Q: What does DFT-r2SCAN give for a random mixed crystal of YxRu1−xN (x = 0.967) in #225?
A: The ΔH_mix is 3.0 meV/atom, the interaction parameter Ω is 0.186 eV per shared site, the net spin magnetic moment per atom is 0.02 Bohr magnetons per atom, the D_calc is 5.93 g/cm³ and the volume expansion relative to Vegard's rule is -0.2 %.

Q: What does r²SCAN+rVV10 give for a random mixed crystal of AlSb1−xPx (x = 0.636) in #216?
A: The ΔH_mix is 54.4 meV/atom, the interaction parameter Ω is 0.470 eV per shared site, the D_calc is 3.25 g/cm³ and the volume expansion relative to Vegard's rule is -0.5 %.

Task: estimate the r²SCAN+U result for a random mixed crystal of NixCa1−xNb2O6 (x = 0.25) in #60.
Answer: ΔH_mix 13.2 meV/atom, interaction parameter Ω 0.634 eV per shared site, net spin magnetic moment per atom 0.06 Bohr magnetons per atom, D_calc 4.89 g/cm³ and volume expansion relative to Vegard's rule 0.7 %

Task: estimate the DFT-r2SCAN result for a random mixed crystal of BaMoxW1−xO4 (x = 0.25) in #88.
Answer: ΔH_mix 0.1 meV/atom, interaction parameter Ω 0.002 eV per shared site, D_calc 5.98 g/cm³ and volume expansion relative to Vegard's rule 0.0 %

Q: What does DFT-r2SCAN give for a random mixed crystal of Ti(O1−xSex)2 (x = 0.0625) in #61?
A: The ΔH_mix is 98.3 meV/atom, the interaction parameter Ω is 2.516 eV per shared site, the D_calc is 4.23 g/cm³ and the volume expansion relative to Vegard's rule is 1.7 %.

Q: What does DFT-r2SCAN give for a random mixed crystal of LiNbxTa1−xO3 (x = 0.375) in #161?
A: The ΔH_mix is 1.1 meV/atom, the interaction parameter Ω is 0.024 eV per shared site, the D_calc is 6.40 g/cm³ and the volume expansion relative to Vegard's rule is 0.0 %.

Task: estimate the r²SCAN+rVV10 result for a random alloy of Cu2CdGeTeSe3 in I-42m.
Answer: ΔH_mix 10.7 meV/atom, interaction parameter Ω 0.115 eV per shared site, D_calc 5.84 g/cm³ and volume expansion relative to Vegard's rule 0.0 %